| crystal | symmetry | functional | result |
|---|---|---|---|
| BaSO4 | Pnma | HSE06 | volume of the conventional unit cell 353.0 Å³; number of formula units Z 4 |
| rhombohedral NiSe | R-3m | rVV10 | cell volume (hexagonal axes, Z = 6) 223.7 Å³; volume per atom 18.64 Å³ |
| orthorhombic ZnCd5SnO8 | Immm | HSE06 | cell volume 401.6 Å³; number of atoms in the cell 30 |
| HfSiO4 | I41/amd | PBE0 | cell volume (Z = 4) 258.7 Å³ |
| tetragonal Cs2KMnF6 | I4/mmm | PBE+U | unit cell volume (Z = 2) 391.4 Å³ |
| tetragonal Ag2AlBO4 | P42/nnm | r2SCAN | unit cell volume 184.5 Å³; number of formula units Z 2; volume per atom 11.53 Å³ |
| rhombohedral Li7TaO6 | R3 | AM05 | volume of the conventional unit cell (hexagonal axes, 42 atoms) 390.6 Å³ |
| YCu2 | Imma | rVV10 | unit cell volume 219.5 Å³; number of atoms in the cell 12; volume per atom 18.29 Å³ |
| tetragonal Fe2Ni3Ag | P4/mmm | PBEsol | cell volume (6 atoms) 70.29 Å³; volume per atom 11.72 Å³ |
| fergusonite YNbO4 | C2/c | r2SCAN | volume of the conventional unit cell (Z = 4) 295.4 Å³ |
| monoclinic Cu3AlGa2S6 | C2/m | LDA+U | unit cell volume 437.8 Å³; number of formula units Z 2 |
| trigonal SrCd2P2 | P-3m1 | AM05 | unit cell volume 116.7 Å³; number of atoms in the cell 5 |
| KAgSe | P4/nmm | r2SCAN+rVV10 | cell volume V 152.3 Å³; number of formula units Z 2 |
| NbCoGa | P-62m | r2SCAN | cell volume 127.1 Å³; number of formula units Z 3 |
| hexagonal ZrSiC2 | P63mc | PBEsol | conventional cell volume (8 atoms) 105.6 Å³; volume per atom 13.20 Å³ |
| orthorhombic Pb2TiO6 | Pbcn | r2SCAN | unit cell volume 446.8 Å³; number of formula units Z 4 |
| tetragonal Nb3W2Al | P4/mmm | HISS | unit cell volume 99.97 Å³; number of formula units Z 1 |
| orthorhombic Ba2P | Pnnm | HSE06 | volume of the unit cell 277.2 Å³; number of atoms in the cell 6; volume per atom 46.21 Å³ |
| MnP-type PtGe | - | optB88-vdW | volume of the conventional unit cell (8 atoms) 138.0 Å³; volume per atom 17.25 Å³ |
| monoclinic Ga4Sb3As | Cm | MACE-MPA-0 (machine-learned potential) | unit cell volume 452.3 Å³; number of formula units Z 2; volume per atom 28.27 Å³ |
| trigonal CaLaH5 | P3m1 | r2SCANh | volume of the unit cell (7 atoms) 91.35 Å³ |
| NpSe | Pm-3m | PBEsol+D3(BJ) | unit cell volume (Z = 1) 39.59 Å³ |
| orthorhombic FeCoGe4 | Cmmm | r2SCAN | unit cell volume (12 atoms) 199.1 Å³ |
| monoclinic TiS2 | P21/c | PBE | volume of the conventional unit cell (Z = 4) 216.6 Å³; volume per atom 18.05 Å³ |